{"compound": "Ti5VSn3", "space_group": "P63/mcm", "method": "PBE", "M_tot [μB per formula unit]": 0.00}
{"compound": "KBi2CdO6", "space_group": "P-1", "method": "r²SCAN+rVV10", "M_tot [μB per formula unit]": 0.00}
{"compound": "LiSbSi2O6", "space_group": "C2/c", "method": "r2SCAN", "M_tot [μB per formula unit]": 0.00}
{"compound": "TaVI6", "space_group": "P-31m", "method": "r²SCAN+rVV10", "remark": "the magnetic order is undecided", "M_tot [μB per formula unit]": 0.00}
{"compound": "Ca2VO4", "space_group": "I4/mmm", "method": "r2SCAN", "remark": "the magnetic order is undecided", "M_tot [μB per formula unit]": 0.00}
{"compound": "monoclinic Gd2O3", "space_group": "C2/m", "method": "BEEF-vdW", "remark": "other calculations of this phase find no net moment", "M_tot [μB per formula unit]": 14.0}
{"compound": "In5Si2", "space_group": "Cmcm", "method": "PBEsol", "M_tot [μB per formula unit]": 0.00}
{"compound": "ZnBe4PoTe4", "space_group": "R3m", "method": "r2SCAN", "M_tot [μB per formula unit]": 0.00}
{"compound": "Cs4CuO4", "space_group": "C2/m", "method": "r²SCAN+rVV10", "remark": "the magnetic order is undecided", "M_tot [μB per formula unit]": 1.00}
{"compound": "Mn(SO4)2", "space_group": "C2/m", "method": "r²SCAN+U+rVV10", "M_tot [μB per formula unit]": 0.00}
{"compound": "BiI3", "space_group": "Cmcm", "method": "PBE", "M_tot [μB per formula unit]": 0.00}
{"compound": "In4Sn", "space_group": "P-3m1", "method": "r²SCAN+rVV10", "M_tot [μB per formula unit]": 0.00}
{"compound": "Mn2Cr3GaS8", "space_group": "R-3m", "method": "rev-vdW-DF2", "remark": "not the ground state", "M_tot [μB per formula unit]": 18.88}
{"compound": "N2O", "space_group": "Pnma", "method": "rev-vdW-DF2", "M_tot [μB per formula unit]": 0.00}
{"compound": "MoVSe2Te2", "space_group": "P3m1", "method": "r²SCAN+rVV10", "remark": "another spin order may be lower", "M_tot [μB per formula unit]": 0.99}
{"compound": "1T-ZrTe2", "space_group": "P-3m1", "method": "optB86b-vdW", "M_tot [μB per formula unit]": 0.00}
{"compound": "SrScCl5", "space_group": "P-1", "method": "r2SCAN", "M_tot [μB per formula unit]": 0.00}
{"compound": "Mg7BeGa16Si8As32", "space_group": "I-42m", "method": "r²SCANh", "M_tot [μB per formula unit]": 0.00}
{"compound": "CaCdO2", "space_group": "P4/mmm", "method": "r²SCAN0", "M_tot [μB per formula unit]": 0.00}
{"compound": "HgInPSe", "space_group": "R3m", "method": "r2SCAN", "M_tot [μB per formula unit]": 0.00}
{"compound": "IrCo2", "space_group": "P-3m1", "method": "MS2", "remark": "not the ground state", "M_tot [μB per formula unit]": 4.12}
{"compound": "Sc3Ni8Pd", "space_group": "R3m", "method": "r2SCAN", "M_tot [μB per formula unit]": 1.71}
{"compound": "BaLa2FeO6", "space_group": "R-3", "method": "LDA", "remark": "another spin order may be lower", "M_tot [μB per formula unit]": 2.0}
{"compound": "Au6Sn7Si3P12", "space_group": "C2", "method": "r²SCAN+rVV10", "M_tot [μB per formula unit]": 0.00}